crystal & space group & functional & remark & result \\
\hline
SiSbAsO$_7$ & P6$_3$ & r²SCAN & - & unit cell volume 275.6 Å³; number of formula units Z 2; volume per atom 13.78 Å³ \\
Fr3K2AgSb2 & R-3m & r²SCAN & - & unit cell volume (hexagonal axes, Z = 3) 1040 Å³ \\
Ti-Pd-Au compound Ti$_4$Pd$_{15}$Au & P4/mmm & r²SCAN & - & unit cell volume (20 atoms) 298.8 Å³; volume per atom 14.94 Å³ \\
Sc-Nb-V compound ScNbV$_4$ & F$\bar{4}$3m & HSE12 & - & unit cell volume (24 atoms) 379.4 Å³ \\
lithium magnesium germanide (LiMg$_3$Ge$_8$) & R$\bar{3}$m & MACE-MPA-0 (machine-learned potential) & - & unit cell volume (hexagonal axes, 36 atoms) 753.7 Å³ \\
InScGaAlO6 & R3 & LDA & - & unit cell volume (hexagonal axes, 30 atoms) 307.6 Å³; volume per atom 10.25 Å³ \\
Cu$_3$VSe$_2$S$_2$ & Cmm2 & PBEsol & - & unit cell volume (16 atoms) 317.9 Å³ \\
tantalum titanium carbide (Ta$_2$TiC$_3$) & Immm & PET-OMAD-S (machine-learned potential) & - & unit cell volume (Z = 2) 127.2 Å³ \\
antimony(III) telluride & Pnma & HSE06+D3 & - & unit cell volume 611.0 Å³; number of formula units Z 4 \\
YRu3B2 & P6/mmm & r²SCAN & - & unit cell volume (Z = 1) 78.41 Å³; volume per atom 13.07 Å³ \\
calcium manganese iron oxide (Ca$_5$Mn$_4$FeO$_{10}$) & C2/m & r2SCAN+U & - & unit cell volume 487.2 Å³; number of atoms in the cell 40; volume per atom 12.18 Å³ \\
CuB2O4 & I-42d & HSE06 & - & unit cell volume (Z = 12) 741.7 Å³ \\
Ca-Y-Pt compound CaYPt$_2$ & C2 & r²SCAN & - & unit cell volume 179.0 Å³; number of atoms in the cell 8 \\
Ti-Ta compound Ti$_5$Ta & P$\bar{1}$ & EAM (force field) & - & unit cell volume 107.2 Å³; number of atoms in the cell 6 \\
aluminum boride (AlB$_8$) & C2/m & r²SCAN & - & unit cell volume 999.2 Å³; number of atoms in the cell 126 \\
Fe-Co compound Fe$_4$Co & I4/mmm & r²SCAN & - & unit cell volume (10 atoms) 114.8 Å³; volume per atom 11.48 Å³ \\
indium aluminum nitride (In$_3$AlN$_4$) & R3m & PBEsol & - & unit cell volume (hexagonal axes) 340.7 Å³; number of formula units Z 3; volume per atom 14.20 Å³ \\
cesium indium plutonium chloride (CsInPu$_2$Cl$_8$) & P2/m & r2SCAN+U & - & unit cell volume 432.8 Å³; number of formula units Z 1 \\
Ti-Cu compound TiCu$_3$ & Pm$\bar{3}$m & EAM (force field) & - & unit cell volume 52.83 Å³; number of formula units Z 1 \\
copper zinc silicon selenide & I$\bar{4}$2m & r2SCAN+rVV10 & - & unit cell volume (Z = 2) 333.4 Å³; volume per atom 20.84 Å³ \\
KAg2BiCl6 & R-3 & PBEsol & - & unit cell volume (hexagonal axes, Z = 3) 902.9 Å³ \\
Ta4MoCN4 & C2 & r²SCAN & - & unit cell volume (20 atoms) 214.4 Å³ \\
CsRbThSnS4 & P2/m & mBEEF & - & unit cell volume (8 atoms) 248.9 Å³; volume per atom 31.11 Å³ \\
gamma-silicon nitride & Fd$\bar{3}$m & PBEsol & - & unit cell volume 464.6 Å³; number of formula units Z 8; volume per atom 8.296 Å³ \\
CNH$_6$F & R3m & r2SCAN+D3(BJ) & - & unit cell volume (hexagonal axes, Z = 3) 220.1 Å³ \\
D03 Fe3Ga & Fm-3m & revTPSS & - & unit cell volume 182.7 Å³; number of formula units Z 4 \\
Sr6CaHf(BO3)6 & R-3 & r²SCAN & - & unit cell volume (hexagonal axes) 1220 Å³; number of formula units Z 3 \\
hafnium silicon selenide & P4/nmm & rev-vdW-DF2 & - & unit cell volume (6 atoms) 108.1 Å³ \\
barium zirconium tin oxide (Ba$_2$ZrSnO$_6$) & P4/mmm & SevenNet-l3i5 (machine-learned potential) & - & unit cell volume (Z = 1) 150.4 Å³; volume per atom 15.04 Å³ \\
HfZr$_2$Se$_4$S$_2$ & C2/m & r2SCAN+rVV10 & - & unit cell volume (Z = 2) 443.0 Å³ \\
bismuth tantalate & Pnna & HSE06 & - & unit cell volume (24 atoms) 333.4 Å³ \\
Co-Ir compound Co$_{13}$Ir$_3$ & P4/mmm & PBEsol & doubtful: it relaxed to a cell whose proportions differ from the given one's by over 8% & unit cell volume 183.0 Å³; number of formula units Z 1 \\